Experiment gives GaP0.5As0.5 (alloy, F-43m) a band gap of 2.05 eV. hybrid DFT (HSE06) predicts that CuPt-ordered Ga2AsP has a computed Eg of 1.86 eV.

r²SCAN, with a core hole predicts that AuScO2 (R-3m) has an average O 1s binding energy (core-hole method) of 529.67 eV and a largest O 1s core-level shift between any two sites of 0.00 eV.

DFT (r2SCAN) gives Zr2Mo4Ga3C3 (C2/c) a C46 of 3.5 GPa.

hybrid DFT (HSE06) predicts that the (1 0 0) surface of La3Ir (Pnma) (7.3 Å thick layer) has a computed Eg of 0.00 eV.

r²SCAN with HSE06 band edges predicts that a Ta3Ir gate electrode on hafnium silicate (remark: a learned potential made the glass; doubtful) has a p-type Schottky barrier height of 4.589 eV.

DFT (r2SCAN) predicts that Na2BeSiSe4 (I-42m) has a magnetization M of 0.00 Bohr magnetons per atom.

hybrid DFT (HSE06) gives Hg3UTe2Br6 (C2/m) a computed smallest direct band-gap energy Eg,dir of 2.51 eV.

hybrid DFT (HSE06) gives an O_{F} center in SrTaF7 (P2_1/m) (4f site at (0.19, 0.08, 0.64)) an E(1+/2+) - E_VBM of 1.57 eV, an E_CBM - E(1+/2+) of 6.27 eV, an E(0/1+) - E_VBM of 1.78 eV, an E_CBM - E(0/1+) of 6.07 eV, an E(1-/0) - E_VBM of 3.79 eV and an E_CBM - E(1-/0) of 4.05 eV.